First-principles data

Task: estimate the r²SCAN+rVV10 result for YZnAsO (P4/nmm).
Answer: total magnetic moment 0.00 μB per formula unit

Q: What does r2SCAN meta-GGA give for Nb8Mn (I4/mmm)?
A: The total magnetic moment is 1.55 μB per formula unit.

Q: What does r2SCAN meta-GGA give for CaMg2Cd2 (P4/mbm)?
A: The total magnetic moment is 0.00 μB per formula unit.

Q: What does r2SCAN meta-GGA give for Eu2H2ICl (P4/nmm)?
A: The total magnetic moment is 14.00 μB per formula unit.

Task: estimate the DFT (PBE) result for HfTi2VO8 (Pmmm) (remark: another spin order may be lower).
Answer: total magnetic moment 1.00 μB per formula unit

Task: estimate the DFT-LDA result for Fe4Ir4Mn4Al3Ga (P-43m) (remark: another spin order may be lower).
Answer: total magnetic moment 11.00 μB per formula unit

Q: What does r2SCAN meta-GGA give for RbNp(SO4)2 (P2_1/c)?
A: The total magnetic moment is 4.00 μB per formula unit.

Q: What does r²SCANh give for Ba16SbP7O24N8 (Cm)?
A: The total magnetic moment is 0.00 μB per formula unit.